DFT results

compound & space group & system & functional & remark & result & experiment \\
\hline
CrNbO$_4$ (chromium niobate) & I-4m2, #119 & - & r²SCAN+U & - & local magnetic moment on Cr 2.45 μB; local magnetic moment on Nb 0.03 μB & - \\
BaCuPF & P4/nmm, #129 & - & HISS & - & volume 19.3 Å^3/atom & - \\
ZnZr(SO$_4$)$_3$ & R3c, #161 & - & r²SCAN & - & energy separation ΔE to the next valence band 0.00 eV & - \\
C3Br5AuClN & P21/m & - & r²SCAN+D3(BJ) & doubtful: the cell's symmetry or starting geometry may have kept it from a lower structure & volume 24.9 Å^3/atom & - \\
Pnma LaCrO3(001) on F-43m AlP(110) & - & - & r²SCAN+rVV10 & - & work of separation W$_{sep}$ 1.93 J m⁻²; smallest cross-interface atomic separation 1.80 angstrom; interfacial dipole -1.64 eV & - \\
Sr$_4$HgPb$_2$ & R-3m, #166 & - & r²SCAN & - & Debye temperature Θ$_D$ from the average sound velocity 177.9 K & - \\
Co$_2$Pd$_7$Te$_6$ & C2, #5 & - & r²SCAN & - & maximum magnetic moment on an individual atom 1.73 μB; energy of the lowest non-ferromagnetic order relative to the ferromagnetic state -11 meV per magnetic atom & - \\
Cr$_3$P & I-4, #82 & - & r²SCAN & - & bulk modulus B$_0$ 109 GPa & - \\
Mn3Fe & P4/mmm & - & r²SCAN & - & mean Mn Bader volume 12.8 Å³; mean Fe Bader volume 13.8 Å³ & - \\
α-zinc phosphide & - & - & LDA & - & unit-cell parameter a 7.889 angstrom; lattice constant c 11.115 angstrom & a = 8.097, c = 11.45 Å (tetragonal) \\
Fe$_4$MnCoPt$_4$Ni$_2$ & P4mm, #99 & (1+1) SL & PBEsol & - & net spin moment 1.60 μB per atom & - \\
HfFeSb & F-43m, #216 & - & r²SCAN & - & bulk modulus B$_0$ 127 GPa & - \\
VTe (vanadium monotelluride) & Pmmn, #59 & ISPIN = 1 & r²SCAN+rVV10 & - & mass per unit volume 6.35 g/cc; E$_{coh}$ 3.99 eV per atom; DOS at the Fermi level 0.978 per eV per atom & - \\
K4Ge(P2S6)2 & C2/c & - & r²SCAN+D4 & - & formation enthalpy -0.79 eV per atom & - \\
KBe$_2$(BO$_3$)F$_2$ (KBBF) & R32, #155 & - & r²SCAN & signs depend on the cell's orientation & piezoelectric constant e$_{11}$ -0.02 C/m²; piezoelectric constant e$_{14}$ 0.03 C/m² & - \\
Zn$_2$WO$_4$ & P4$_1$22, #91 & - & r²SCAN+U, by a search for non-collinear orders & - & total magnetization from a noncollinear calculation 0.00 μB per formula unit & - \\
Tl$_3$AuO$_6$ & P-1, #2 & - & r²SCAN & - & real part ε$_1$ of the complex permittivity for 633 nm light 9.3; ε$_2$ at 633 nm 3.0 & - \\
Cu$_4$Au$_3$ & Immm, #71 & - & r²SCAN & - & Fermi-level DOS projected onto Cu 3d orbitals (per eV per Cu atom) 0.10; Fermi-level DOS projected onto Au 5d orbitals (per eV per Au atom) 0.077 & - \\
Ni2In2Sb & P-3m1 & - & r²SCAN+rVV10 & - & formation enthalpy -0.10 eV per atom & - \\
LaCo2Ga9 & P6/mmm & - & r²SCAN & - & principal EFG component V$_{zz}$ at the La site -3.17 ×10²¹ V/m²; electric field gradient asymmetry η at the lanthanum nucleus 0.00; unsigned quadrupole coupling constant (QCC) of La 15.8 MHz; frequency of the uppermost La NQR line 3.39 MHz; principal EFG component V$_{zz}$ at the Co site -1.93 ×10²¹ V/m²; electric field gradient asymmetry η at the cobalt nucleus 0.00 & - \\
Ba$_4$Pt$_3$Au & Pmm2, #25 & - & r²SCAN & - & formation enthalpy -0.84 eV per atom & - \\
CsLaCuO$_3$ & C2/m, #12 & - & r²SCAN+U & - & computed E$_g$ (direct) 1.75 eV & - \\
K2La2USe6 & C2/m & - & r²SCAN+rVV10 & - & distance to the convex hull 49 meV atom⁻¹; E$_{coh}$ 4.87 eV per atom; mass per unit volume 4.79 g/cc; formation enthalpy with spin-orbit coupling -1.914 eV per atom & - \\
MgZn2Se2Te & P3m1 & - & r²SCAN & - & volume 25.9 Å^3/atom & - \\
Hf$_3$VIr$_{12}$ & P4/mmm, #123 & - & r²SCAN & - & density of states at the Fermi level 0.57 per eV per atom & - \\
FeSi$_4$P$_4$ & P1, #1 & - & r²SCAN & - & VBM shift per unit temperature at 300 K excluding lattice expansion 0.11 meV/K; zero-point renormalization of the valence band maximum at fixed lattice parameters 36 meV; phonon-induced shift of the valence band top at T = 300 K in a fixed cell 52 meV & - \\
Cs2CuBr4 & Pnma & - & r²SCAN+rVV10 & - & m$_h$* (∥ b) 0.75 mₑ; m$_h$* along a 10 mₑ; m$_h$* (∥ c) 15 mₑ & - \\
K-phase YSiO$_2$N & C2/c, #15 & point defect $\mathrm{V_{N}}$, Wyckoff site 8f, x = 0.1, y = 0.34, z = 0.12 & r²SCAN with HSE06 band edges & further charges may be stable; By its imaginary polar vibration the perfect crystal would distort at 0 K, and these numbers are for the undistorted form & FWHM at 300 K of the luminescence from electron capture by a centre of charge +3 0.93 eV & - \\
stannite-type copper manganese tin selenide & - & - & r²SCAN & - & average net Bader charge per Cu atom 0.43 e; average net Bader charge per Mn atom 1.11 e; average net Bader charge per Sn atom 1.21 e; average net Bader charge per Se atom -0.79 e & - \\
MgNbZnNi & F-43m, #216 & - & PBEsol & - & computed E$_{gap}$ 0.00 eV & - \\
MgInAlO$_4$ & P4$_1$22, #91 & at T = 600 K & r²SCAN & - & cubic-to-harmonic force ratio in percent at classical thermal displacements 20; 4ph percentage of the scattering rate of heat-carrying modes 5; off-diagonal contribution to lattice thermal conductivity in percent 11 & - \\
Hf$_2$VN$_4$ & P4/nmm, #129 & - & r²SCAN & - & volume 11.8 Å^3/atom & - \\